| formula | symmetry | functional | result |
|---|---|---|---|
| Hg2AuTe2Cl | C2 | r2SCAN+rVV10 | unit-cell volume 808.3 Å³; number of atoms in the cell 24 |
| Ga5AlSb6 | #156 | DFT (r2SCAN) | unit-cell volume 347.1 Å³; number of atoms in the cell 12 |
| TaNb3Au8 | #71 | DFT (PBEsol) | unit-cell volume 403.6 Å³; number of formula units Z 2 |
| KRuO3 | #221 | SG4 | unit-cell volume 57.54 Å³; number of atoms in the cell 5 |
| Ni2Zn2Al | #139 | DFT (r2SCAN) | unit-cell volume (Z = 2) 120.6 Å³; volume per atom 12.06 Å³ |
| VOBr | #166 | r2SCAN+rVV10 | unit-cell volume (hexagonal axes) 286.9 Å³; number of atoms in the cell 18 |
| Y2Ni3Sn5 | Cmc21 | DFT (r2SCAN) | unit-cell volume (Z = 4) 800.4 Å³ |
| Co2B | #140 | DFT (PBE) | unit-cell volume 104.4 Å³; number of atoms in the cell 12 |
| NiSe | #129 | rev-vdW-DF2 | unit-cell volume 68.93 Å³; number of formula units Z 2; volume per atom 17.23 Å³ |
| K4BaU3O12 | #229 | DFT (r2SCAN) | unit-cell volume (40 atoms) 687.2 Å³ |
| SrPdO3 | #182 | DFT-LDA | unit-cell volume (10 atoms) 145.1 Å³; volume per atom 14.51 Å³ |
| Y6BiO12 | #148 | DFT (r2SCAN) | unit-cell volume (hexagonal axes, Z = 3) 794.6 Å³ |